CdZn2AsI3 in Pm / r²SCAN+rVV10 / energy above the convex hull 13 meV atom⁻¹ / crystal binding energy relative to isolated atoms 2.24 eV/atom / density ρ 5.12 g/cm^3 / formation energy per atom including spin-orbit coupling -0.500 eV/atom
(NH₄)₃P₃O₆N₃H₃·H₂O in #4 / r²SCAN+rVV10 / energy above the convex hull 14 meV atom⁻¹ / crystal binding energy relative to isolated atoms 4.01 eV/atom / density ρ 1.81 g/cm^3
Tl2UPu2Se6 in C2/m / r²SCAN+rVV10 / energy above the convex hull 30 meV atom⁻¹ / crystal binding energy relative to isolated atoms 4.53 eV/atom / density ρ 7.60 g/cm^3
Bi₂Mg₄RbSb in #123 / r²SCAN+rVV10 / energy above the convex hull 0.0 meV atom⁻¹ / crystal binding energy relative to isolated atoms 2.52 eV/atom / density ρ 4.76 g/cm^3 / formation energy per atom including spin-orbit coupling -0.505 eV/atom
B₂Br₈CsRb in #147 / r²SCAN+rVV10 / energy above the convex hull 14 meV atom⁻¹ / crystal binding energy relative to isolated atoms 3.26 eV/atom / density ρ 3.75 g/cm^3
CrF₄Na in #14 / r²SCAN+U / energy above the convex hull 0.0 meV atom⁻¹ / density ρ 3.37 g/cm^3
Rb2MnBr5 in I4mm / r²SCAN+U+rVV10 / energy above the convex hull 45 meV atom⁻¹ / density ρ 3.74 g/cm^3
Fr₄NpO₅ in #79 / r²SCAN+U / energy above the convex hull 0.0 meV atom⁻¹ / density ρ 7.80 g/cm^3